Computed values

Calculations on monoclinic Cu2 In2 S1 Te3 in C2 with r2SCAN+rVV10 yield a phonon entropy at 50 K of 56.0 J/(mol K), a phonon entropy at 100 K of 136.0 J/(mol K), a phonon entropy at 200 K of 251.2 J/(mol K), a phonon entropy at 298 K of 325.6 J/(mol K), a phonon entropy at 600 K of 461.6 J/(mol K) and a phonon entropy at 1000 K of 563.2 J/(mol K).
In experiments on HfO2 (monoclinic, P21/c), the standard entropy is 59.4 J/(mol K) (298 K). Calculations on orthorhombic-II HfO2 with r2SCAN meta-GGA yield a phonon entropy at 50 K of 3.6 J/(mol K), a phonon entropy at 100 K of 13.8 J/(mol K), a phonon entropy at 200 K of 36.0 J/(mol K), a phonon entropy at 298 K of 55.8 J/(mol K), a phonon entropy at 600 K of 99.9 J/(mol K) and a phonon entropy at 1000 K of 136.2 J/(mol K).
With r2SCAN meta-GGA, we obtain for trigonal O2 S1 Yb2 in P-3m1 a phonon entropy at 50 K of 10.0 J/(mol K), a phonon entropy at 100 K of 36.0 J/(mol K), a phonon entropy at 200 K of 86.0 J/(mol K), a phonon entropy at 298 K of 125.5 J/(mol K), a phonon entropy at 600 K of 205.5 J/(mol K) and a phonon entropy at 1000 K of 267.5 J/(mol K).
Calculations on C1b MnNiSb with r2SCAN meta-GGA yield a phonon entropy at 50 K of 7.2 J/(mol K), a phonon entropy at 100 K of 29.7 J/(mol K), a phonon entropy at 200 K of 69.3 J/(mol K), a phonon entropy at 298 K of 96.6 J/(mol K), a phonon entropy at 600 K of 147.3 J/(mol K) and a phonon entropy at 1000 K of 185.4 J/(mol K).